Computed values

| crystal | symmetry | theory | bare plasma frequency ωpl [eV] | Fermi-surface rms average of vF [×10⁵ m/s] | electrical resistivity times electron MFP [×10⁻¹⁶ Ω m²] | minimum unscreened plasma frequency [eV] | maximum Drude plasma frequency [eV] | figure of merit ρλ along the optimal transport axis [×10⁻¹⁶ Ω m²] |
|---|---|---|---|---|---|---|---|---|
| Sr₂NiZn₂As₃ | #194 | r²SCAN | 2.40 | 3.83 | 39.8 | 0.17 | 2.94 | 26.6 |
| LaPd2Au3 | P6/mmm | r²SCAN | 3.41 | 6.23 | 28.3 | 3.31 | 3.61 | 25.6 |